First-principles data

crystal  symmetry  functional  density of states at the Fermi level [per eV per atom]
monoclinic Sc6C3Se2  C2/m  r²SCAN  0.36
rhombohedral PdTi2N  R3m  r²SCAN  0.75